The 57Fe Mössbauer spectrum of KFeAlH6 (space group P312) was studied in DFT-r2SCAN, where its Fe isomer shift δ (vs. α-Fe) equals 0.07 mm/s, its Fe Mössbauer ΔEQ equals 0.58 mm/s, its electric field gradient (EFG) Vzz at iron nuclei equals 3.49 ×10²¹ V/m² and its Fe quadrupolar asymmetry parameter ηQ equals 0.00.
Within DFT-r2SCAN, the Mössbauer signal from 57Fe nuclei in monoclinic lead iron molybdenum oxide PbFeMo2O8 (space group C2/m, No. 12) is found to have a Fe isomer shift δ (vs. α-Fe) of 1.06 mm/s, a Fe Mössbauer ΔEQ of 2.99 mm/s, an electric field gradient (EFG) Vzz at iron nuclei of 17.8 ×10²¹ V/m², a Fe quadrupolar asymmetry parameter ηQ of 0.21 and an integrated spin magnetisation in the sphere centred on the iron site of 3.47 μ_B.
The Mössbauer signal from 57Fe nuclei in cubic vanadium manganese iron silicide VMnFeSi (space group F-43m, No. 216) was studied in DFT-r2SCAN, where its Fe isomer shift δ (vs. α-Fe) equals 0.05 mm/s and its Fe Mössbauer ΔEQ equals 0.00 mm/s.